At the r²SCAN level, CrNi9Si2 (P4/mmm) shows an energy above the ground-state hull of 21 meV per atom, a cohesive energy of the solid of 4.83 eV/atom, a density of states at the Fermi level of 0.62 per eV per atom, a band value of the electronic specific heat coefficient of 17.6 mJ/(mol K²) and a crystallographic density Dx of 8.33 g/cm^3. According to PET-OMat, harmonic, on a structure that the potential relaxed and DFT didn't, TiIn2Sn (P2/m) has a MLIP ratio of the top to the bottom of the first phonon gap (1 if gapless) of 1, a zero-point energy from a machine-learned potential of 22.0 meV per atom and a harmonic lattice entropy at 298 K from ML force field phonons of 166.8 J/(mol K).